Compound & Symmetry & Theory & Result & measured \\
\hline
C12H19Cl3O2 & P21 & r2SCAN+rVV10 & shear elastic modulus 5.7 GPa; Young's modulus E 14.2 GPa; Poisson ratio (ν) 0.25; crystal density 1.46 g/cm³; bulk modulus B 9.5 GPa; A$_{U}$ 1.5 & - \\
InHgTl$_{2}$O$_{4}$ & P4/mmm, tetragonal & r²SCAN & shear elastic modulus 26 GPa; Young's modulus E 73 GPa & - \\
Al$_{3}$Pd$_{3}$Mg & R$\bar{3}$m, rhombohedral & r²SCAN & shear elastic modulus 49.2 GPa; Young's modulus E 131 GPa; Poisson ratio (ν) 0.33; crystal density 6.27 g/cm³; bulk modulus B 127 GPa; A$_{U}$ 0.98 & - \\
Al$_{4}$AgPt$_{3}$Sr$_{2}$ & P$\bar{4}$m2, tetragonal & r²SCAN & shear elastic modulus 25.0 GPa; Young's modulus E 69.1 GPa; Poisson ratio (ν) 0.38; crystal density 8.03 g/cm³; bulk modulus B 96.5 GPa; A$_{U}$ 0.81 & - \\
InZrHf$_{2}$N & P4/mmm, tetragonal & r²SCAN & shear elastic modulus 59.9 GPa; Young's modulus E 159 GPa; Poisson ratio (ν) 0.32; crystal density 10.7 g/cm³; bulk modulus B 149 GPa; A$_{U}$ 0.89 & - \\
Cd$_{3}$Hg$_{2}$Au$_{2}$Rh & C2/m, monoclinic & GGA-PBEsol & shear elastic modulus 12 GPa; Young's modulus E 35 GPa & - \\
In$_{3}$Ag$_{2}$NiY$_{3}$ & P$\bar{6}$2m, hexagonal & r²SCAN & shear elastic modulus 36.6 GPa; Young's modulus E 95.5 GPa; Poisson ratio (ν) 0.31; crystal density 7.41 g/cm³; bulk modulus B 81.6 GPa; A$_{U}$ 1.6 & - \\
Pt$_{3}$Fe$_{13}$ & Amm2, orthorhombic & r²SCAN & shear elastic modulus 64.2 GPa; Young's modulus E 173 GPa; Poisson ratio (ν) 0.35; crystal density 10.8 g/cm³; bulk modulus B 192 GPa; A$_{U}$ 2.3 & - \\
IrCoMg$_{2}$La$_{6}$ & I4/m, tetragonal & r²SCAN & shear elastic modulus 10.9 GPa; Young's modulus E 30.1 GPa; Poisson ratio (ν) 0.38; crystal density 5.63 g/cm³; bulk modulus B 41.3 GPa & - \\
ZnSr$_{2}$O$_{3}$ & C2/c, monoclinic & r²SCAN & shear elastic modulus 46 GPa; Young's modulus E 118 GPa & - \\
Y3Pt7Ag2 & R-3m & r²SCAN & shear elastic modulus 49.2 GPa; Young's modulus E 134 GPa; Poisson ratio (ν) 0.36; crystal density 13.7 g/cm³; bulk modulus B 165 GPa; A$_{U}$ 1.1 & - \\
Ga$_{4}$Au$_{3}$PdBa$_{2}$ & P$\bar{4}$m2, tetragonal & r²SCAN & shear elastic modulus 19.4 GPa; Young's modulus E 53.3 GPa; Poisson ratio (ν) 0.37; crystal density 9.27 g/cm³; bulk modulus B 69.4 GPa; A$_{U}$ 1.1 & - \\
Mg2Ag6Ga & P42/mnm & LDA & shear elastic modulus 28 GPa; Young's modulus E 78 GPa & - \\
BaMn$_{2}$O$_{9}$P$_{2}$ & C2, monoclinic & r2SCAN+U & shear elastic modulus 31 GPa; Young's modulus E 80 GPa & - \\
ordered Mg$_{1.5}$Zn$_{1.5}$As$_{2}$ & Cm, monoclinic & r²SCAN & shear elastic modulus 29.9 GPa; Young's modulus E 76.3 GPa; Poisson ratio (ν) 0.28; crystal density 4.33 g/cm³; bulk modulus B 56.6 GPa; A$_{U}$ 0.62 & - \\
SrAl2Sb2 & R-3m & r2SCAN+rVV10 & shear elastic modulus 30.5 GPa; Young's modulus E 75.9 GPa; Poisson ratio (ν) 0.24; crystal density 4.29 g/cm³; bulk modulus B 48.8 GPa; A$_{U}$ 0.89 & - \\
BiIn$_{2}$ & P6$_{3}$/mmc, hexagonal & r2SCAN+rVV10 & shear elastic modulus 11 GPa; Young's modulus E 32 GPa & - \\
Fe$_{2}$BaOS$_{2}$ & Pmmn, orthorhombic & r²SCAN & shear elastic modulus 28.7 GPa; Young's modulus E 73.4 GPa; Poisson ratio (ν) 0.28; crystal density 4.48 g/cm³; bulk modulus B 54.6 GPa; A$_{U}$ 0.22 & - \\
marcasite FeTe$_{2}$ & - & r²SCAN & shear elastic modulus 80.0 GPa; Young's modulus E 188 GPa; Poisson ratio (ν) 0.18; crystal density 8.13 g/cm³; bulk modulus B 97.3 GPa; A$_{U}$ 0.21 & density 8.07 g/cm³ (marcasite, from X-ray cell) \\
MnCu$_{2}$Sb & P4/mmm, tetragonal & r²SCAN & shear elastic modulus 38.9 GPa; Young's modulus E 103 GPa; Poisson ratio (ν) 0.32; crystal density 8.31 g/cm³; bulk modulus B 97.6 GPa; A$_{U}$ 0.02 & - \\
MnPO$_{4}$F & P$\bar{1}$, triclinic & r2SCAN+U & shear elastic modulus 58.1 GPa; Young's modulus E 141 GPa; Poisson ratio (ν) 0.21; crystal density 3.59 g/cm³; bulk modulus B 77.2 GPa; A$_{U}$ 1.8 & - \\
ordered Ba$_{0.5}$Ca$_{0.5}$ & P4/nmm, tetragonal & r²SCAN & shear elastic modulus 6.2 GPa; Young's modulus E 15.6 GPa; Poisson ratio (ν) 0.26; crystal density 2.68 g/cm³; bulk modulus B 11.0 GPa; A$_{U}$ 3.7 & - \\
TiHfMnO$_{6}$ & P4$_{2}$nm, tetragonal & r2SCAN+U & shear elastic modulus 116 GPa; Young's modulus E 297 GPa; Poisson ratio (ν) 0.29; crystal density 6.48 g/cm³; bulk modulus B 228 GPa; A$_{U}$ 1.5 & - \\
C$_{14}$H$_{6}$BiClN$_{2}$O$_{4}$ & P$\bar{1}$, triclinic & r2SCAN+rVV10 & shear elastic modulus 6.8 GPa; Young's modulus E 17.9 GPa; Poisson ratio (ν) 0.32; crystal density 2.73 g/cm³; bulk modulus B 14.9 GPa; A$_{U}$ 5.8 & - \\